Computed values

- Ca2Co2As2N (space group C2/m): r²SCAN cell volume 236.3 Å³, number of formula units Z 2
- Lu17Al6TcO36 (space group P1): r²SCAN cell volume (Z = 1) 735.6 Å³
- HfZrNbN3 (space group P3m1): GGA-PBEsol cell volume 67.33 Å³, number of atoms in the cell 6, volume per atom 11.22 Å³
- Ta2V3Os2Si (space group Pm): r²SCAN cell volume (Z = 1) 116.6 Å³, volume per atom 14.58 Å³
- rock-salt lanthanum monotelluride (space group Fm-3m): GGA-PBEsol cell volume 260.9 Å³, number of formula units Z 4
- RuPtNi2 (space group I-4m2): MACE-MPA-0 (machine-learned potential) cell volume 104.1 Å³, number of formula units Z 2
- CoRhIr4 (space group Cmc21): r²SCAN cell volume (Z = 4) 329.3 Å³
- MgZn2O3 (space group Cmc21): PET-MAD-S 1.6 (machine-learned potential) cell volume (24 atoms) 283.3 Å³, volume per atom 11.80 Å³
- Hf3TiP4 (space group P3m1): LDA cell volume 132.7 Å³, number of formula units Z 1
- CaAu3Ge (space group P4/nmm): r²SCAN cell volume 208.9 Å³, number of atoms in the cell 10
- CrCoAl2 (space group P4/mmm): r²SCAN cell volume (4 atoms) 51.92 Å³
- Cs3Ta2As4O12Cl (space group P21/m): r²SCAN cell volume 904.6 Å³, number of atoms in the cell 44
- PoAlGaSe4 (space group I-4): PET-MAD-S 1.6 (machine-learned potential) cell volume 384.8 Å³, number of formula units Z 2, volume per atom 27.49 Å³
- Li2CdSiSe2STe (space group Cm): MACE-MPA-0 (machine-learned potential) cell volume 402.0 Å³, number of formula units Z 2
- Ta4GaSi (space group I422): WC cell volume (Z = 2) 196.1 Å³
- SrHfSnS5 (space group Imma): r²SCAN cell volume 732.8 Å³, number of formula units Z 4
- ZrTiZn4 (space group Pmmm): HSE03 cell volume 97.89 Å³, number of formula units Z 1, volume per atom 16.31 Å³
- LiNbF3 (space group P63/mmc): PET-OMat-S (machine-learned potential) cell volume (Z = 2) 188.2 Å³
- InSb (indium antimonide) (space group Pmmn): GGA-PBE cell volume (Z = 2) 115.4 Å³
- ScAlN2 (space group Cm): r²SCAN+D3(BJ) cell volume 234.8 Å³, number of formula units Z 6
- stannite CZTS: MACE-MPA-0 (machine-learned potential) cell volume (Z = 2) 326.6 Å³
- TaNbO5 (space group Cm): GGA-PBE (remark: doubtful: it relaxed to a cell whose proportions differ from the given one's by over 8%) cell volume 256.5 Å³, number of formula units Z 2
- Rb2AuCuTe2 (space group C2/m): GGA-PBEsol cell volume (12 atoms) 454.9 Å³
- BaRu3Sn6 (space group Cmcm): r²SCAN cell volume (40 atoms) 957.2 Å³